Sn3Au6Ba2 (P-62m) by r²SCAN => hyperbolic window width 0.00 eV, interband ε2 averaged over 800–2500 nm 30
CoBaBr4 (I41/amd) by r2SCAN+U+rVV10 => ⟨V_Bader⟩(Ba) 27.1 Å^3, ⟨V_Bader⟩(Co) 14.1 Å^3, ⟨V_Bader⟩(Br) 41.6 Å^3
Pu3TlCs4O12 (C2/m) by r²SCAN => Pu–O nearest-neighbor distance 1.82 Å, Tl–O nearest-neighbor distance 2.62 Å, Cs–O nearest-neighbor distance 3.16 Å
HgK (P-1) by r²SCAN => stiffness coefficient c44 6.9 GPa, stiffness coefficient c55 4.7 GPa, stiffness coefficient c66 4.0 GPa, stiffness coefficient c14 -1.3 GPa, stiffness coefficient c15 1.7 GPa, stiffness coefficient c16 -0.2 GPa
ordered Ba0.5Sr0.5Sn3 (R-3m) by r²SCAN => volume-normalised absorption cross-section of a small spherical particle in water over 400–700 nm 12 μm²/μm³, volume-normalised absorption cross-section of a small spherical particle in water over 700–1350 nm 3.7 μm²/μm³
Zn6Au6Ca (Immm) by r²SCAN => hyperbolic window width 0.00 eV, interband ε2 averaged over 800–2500 nm 64
SiC2N4 (Pn-3m), +3% biaxial strain in the (001) plane, other dimensions held by PBEsol => calculated direct gap Eg,dir 4.110 eV
SiGa (I-4m2) by r²SCAN => E_form 0.36 eV per atom
La3Mg2In4 (C2/m) by r²SCAN => E_form -0.57 eV per atom
CsCrN2 (Fd-3m) by PBEsol+DMFT at 600 K, paramagnetic => DFT+DMFT mass enhancement factor 1.24, γ per formula unit (DMFT) 5.2 mJ/(mol K²), highest DMFT-calculated instantaneous local moment along the quantization axis 1.79 Bohr magnetons, maximum persistent local magnetic moment along one axis in the paramagnetic state (DMFT) 0.22 Bohr magnetons, PM-state E_gap (DMFT) 0.0 eV
Ti2AgSe4 (P2/m) by r²SCAN => stiffness coefficient c11 115 GPa, stiffness coefficient c12 37.3 GPa, stiffness coefficient c13 31.1 GPa, stiffness coefficient c22 112 GPa, stiffness coefficient c23 35.3 GPa, stiffness coefficient c33 69.9 GPa
Ga2InSb3 (Cc) by HSE06 + spin-orbit coupling => Seebeck coefficient along the maximum-conductivity direction at zero doping and T = 300 K -536 uV/K, Seebeck coefficient along the maximum-conductivity direction at zero doping and T = 600 K -267 uV/K, Seebeck coefficient along the maximum-conductivity direction at zero doping and T = 900 K -216 uV/K, intrinsic S at T = 300 K along the principal axis with the second-largest σ -519 uV/K, intrinsic S at T = 600 K along the principal axis with the second-largest σ -265 uV/K, intrinsic S at T = 900 K along the principal axis with the second-largest σ -206 uV/K
Au2SrP4 (Fddd) by r2SCAN + spin-orbit coupling (remark: The undoped crystal's own electrons and holes change the coefficient by 10 μV/K or more up to 10¹⁸ per cm³ at 300 K, up to 10¹⁹ at 600 K and up to 10²⁰ at 900 K, and the second set's often at heavier doping and lower temperature too. Those values hang on the gap, and on giving electrons and holes the same relaxation time. r2SCAN usually makes a gap too narrow. HSE06 gives these bands a gap of 0.45 eV) => Seebeck coefficient S of the undoped material at 300 K 109 uV/K, Seebeck coefficient S of the undoped material at 600 K 73 uV/K, Seebeck coefficient S of the undoped material at 900 K 63 uV/K
VGaLi2O4 (I-4) by HSEsol (remark: without LO-TO splitting) => top zone-centre optical mode 718 cm-1
Ba3Sr5Ti8O24 (P4/mmm) by HSE06 => calculated E_gap 3.29 eV
wolframite-type NbGaO4, CB electrons by r2SCAN + spin-orbit coupling => thermoelectric power at 600 K and a carrier density of 1e+18 cm⁻³ -724 uV/K, thermoelectric power at 600 K and a carrier density of 1e+19 cm⁻³ -526 uV/K, thermoelectric power at 600 K and a carrier density of 1e+20 cm⁻³ -333 uV/K, thermoelectric power at 600 K and a carrier density of 1e+21 cm⁻³ -164 uV/K